Computed values

At the r²SCAN + spin-orbit coupling level, the sodium lithium palladium oxide NaLiPdO2 (Imm2) shows a spin-orbit-induced spin splitting in the valence band of 0.00 meV and a conduction-band spin splitting of 28 meV.
At the HSE06 level, an interstitial Ni atom in amorphous Si33.33O66.67 (at.%) (remark: this method missed its lab check; a learned potential made the glass; HSE06 spreads holes too much in silica) shows a σ[ε_vert(+2→+1) − E_VBM] over sites of 0.50 eV, a σ[ε_vert(+1→+2) − E_VBM] over sites of 0.25 eV and a σ[ε_vert(0→+1) − E_VBM] over sites of 0.69 eV.
According to r²SCAN+rVV10 with HSE06 band edges, N on Se's site in SrLaAgSe2S (Cmcm) (in the growth that favours it most) (remark: further charges may be stable) has an E_form at the VBM (q = 0) of 4.26 eV and an E_form at the VBM (q = -1) of 4.85 eV.
According to r²SCAN+rVV10, ReTeSeCl4 (I-4) has a nearest-neighbour Te–Cl distance of 2.36 Å, a nearest-neighbour Re–Se distance of 2.43 Å and a nearest-neighbour Re–Cl distance of 2.47 Å.
According to r²SCAN+rVV10, AcInSn2Br8 (P-1) has a zz component of the Sn electric-field-gradient tensor in its principal axis system of -10.2 ×10²¹ V/m² and an asymmetry parameter of the electric field gradient at Sn of 0.15.
According to r²SCAN, intermetallic Nb2Ni9Au (P4/mmm) has a heat of formation of -0.15 eV/atom.
According to r²SCAN+rVV10, MgCd2ZnTe4 (I-4) has a Te 5p PDOS per atom integrated over occupied states of 5.1 and a normalized first moment of the occupied Te 5p projected density of states about the VBM of -1.92 eV.
According to r²SCAN, HoNiGe2 (Cmcm) has a zz component of the Ni electric-field-gradient tensor in its principal axis system of -1.15 ×10²¹ V/m², an asymmetry parameter of the electric field gradient at Ni of 0.06, a magnitude of e²qQ/h at the Ni site of 4.49 MHz and a highest NQR transition frequency for Ni of 2.25 MHz.